DFT results

| crystal | space group | system | theory | lowest optical phonon at the zone centre (negative if imaginary) [cm⁻¹] |
|---|---|---|---|---|
| Ba2GaNbO6 | I4/mmm | on the lattice of Sr2GaNbO6 | MACE-MPA-0+D3(BJ) (machine-learned potential) | 140.4 |
| Ni2Ge | P63/mmc | +1% biaxial strain in the (11-20) plane | LDA | 81.11 |